crystal & space group & system & method & remark & result \\
\hline
Re$_2$Yb$_2$SrBa$_3$O$_{12}$ & No. 8 & - & r2SCAN & - & states at Fermi level with spin-orbit coupling 0.53 per eV per atom \\
MgCu$_2$GeTe$_4$ & No. 121 & N replacing Te & HSE06 & - & transition level above valence band (0/-1) 0.05 eV; transition level below conduction band (0/-1) 0.83 eV \\
Cs$_3$GeF$_7$ & No. 127 & - & r2SCAN & - & electron Frohlich coupling 6.04; hole Frohlich coupling 19.4; mean longitudinal polar phonon 25 meV \\
Be$_2$MgTe$_2$Se & No. 156 & As replacing Te & r2SCAN+rVV10, against HSE06's band edges & - & defect's acceptor level, above the valence-band top 0.61 eV; defect's deepest level, from the nearer band edge 0.61 eV \\
thoreaulite (Ta$_2$SnO$_6$) & - & holes in the valence band & HSE06+SOC & - & Seebeck coefficient at 900 K (doping 1e+18 per cm³) 684 μV/K; Seebeck coefficient at 900 K (doping 1e+19 per cm³) 486 μV/K; Seebeck coefficient at 900 K (doping 1e+20 per cm³) 289 μV/K; Seebeck coefficient at 900 K (doping 1e+21 per cm³) 108 μV/K \\
NbSeS & No. 160 & - & r2SCAN+rVV10 & - & elastic constant (C11) 173 GPa; elastic constant (C12) 54.2 GPa; elastic constant (C13) 8.8 GPa; elastic constant (C33) 48.0 GPa; elastic constant (C44) 12.9 GPa; elastic constant (C14) 3.0 GPa \\
BaMn$_2$P$_2$ (barium manganese phosphide) & No. 139 & - & HSE06 & - & calculated band gap 1.03 eV \\
CaAuBi2 & I4/mmm & - & r2SCAN+rVV10 & - & colour CIELAB (L*) 82; colour CIELAB (a*) 0.00; colour CIELAB (b*) 0.00; colour CIELAB (C*) 0.00 \\
BaNi$_2$As$_2$O$_8$ & No. 148 & - & r2SCAN+U & - & hole mass (in the ab plane) 6.8 m_e; hole mass (along c) 5.5 m_e \\
SrSc$_2$O$_4$ (strontium scandium oxide) & No. 227 & holes in the valence band & r2SCAN+SOC & - & Seebeck coefficient at 600 K (doping 1e+18 per cm³) 805 μV/K; Seebeck coefficient at 600 K (doping 1e+19 per cm³) 607 μV/K; Seebeck coefficient at 600 K (doping 1e+20 per cm³) 409 μV/K; Seebeck coefficient at 600 K (doping 1e+21 per cm³) 213 μV/K \\
MgCd$_2$Sn$_2$Se$_5$ (magnesium cadmium tin selenide) & No. 160 & (11$\bar{2}$0)-oriented surface, 6.1 Å thick & HSE06 & doubtful & surface electron affinity 4.38 eV \\
Li$_2$BaP$_2$ (lithium barium phosphide) & No. 139 & - & PBEsol & - & bulk modulus 47 GPa \\
Ba4CaTa3O12 & Im-3m & - & r2SCAN & - & formation energy -3.25 eV/atom \\
Mg$_7$NiO$_8$ (magnesium nickel oxide) & No. 123 & temp. 600 K & r2SCAN+U & - & median free path (heat carriers) 71 nm; median speed (heat carriers) 5.7 km/s; median lifetime (heat carriers) 13 ps \\
Cs$_2$CmBr$_6$ & No. 164 & - & r2SCAN+rVV10 & - & volume 35.9 Å³/atom \\
SrFeF$_5$ (strontium iron fluoride) & No. 8 & - & r2SCAN+U shifted to the HSE06 gap & - & onset of direct absorption at 1 per μm 5.28 eV; calculated onset above band gap 0.20 eV; onset of direct absorption at 10 per μm 6.13 eV; direct absorption at 589 nm 0.00 per μm; efficiency of an ideal solar cell 0.5 μm thick by direct absorption 0.0 % \\
VNi6 & R-3m & - & r2SCAN & - & colour CIELAB (L*) 87; colour CIELAB (a*) 2; colour CIELAB (b*) 5; colour CIELAB (C*) 5 \\
amorphous La0.6Zr0.4O1.7 on SiGe3 & - & - & r2SCAN with hybrid band edges & a learned potential made the glass; this method failed its lab check & electron barrier 2.551 eV; hole barrier 2.181 eV \\
Al$_2$Mn$_3$Si$_3$O$_{12}$ garnet & - & - & r2SCAN+U & - & net magnetic moment 0.00 μB/atom \\
Ba$_3$BiO (barium bismuth oxide) & No. 221 & - & r2SCAN+rVV10 & - & highest mode slope 11.6 cm-1/GPa; highest mode Gruneisen parameter 2.29; least Gruneisen parameter of modes from 50 cm-1 0.8; bulk modulus 43 GPa \\
In$_2$MgGeN$_4$ & No. 121 & - & HSE06 & - & calculated band gap 1.95 eV \\
Ca3AgAl3Sn2 & P-62m & - & r2SCAN & - & plasma frequency 2.92 eV; rms Fermi velocity 5.86 ×10⁵ m/s; resistivity times mean free path 35.9 ×10⁻¹⁶ Ω m²; lowest plasma frequency 2.87 eV; highest plasma frequency 2.95 eV; resistivity times mean free path along best axis 33.6 ×10⁻¹⁶ Ω m² \\
ZrTiAs (zirconium titanium arsenide) & No. 139 & - & r2SCAN & - & interband ε2 (3 eV) 12; interband ε2 (5 eV) 9.4 \\
intermetallic Ta$_4$Mn & No. 87 & - & PBEsol & - & lowest optical phonon at the zone centre (negative if imaginary) 120.8 cm⁻¹ \\